DFT results

When tetragonal Ti3Mo2Al (space group P4/mmm) (at a pressure of 4 GPa) is calculated with DFT (LDA), the theoretical energy band gap is 0.00 eV.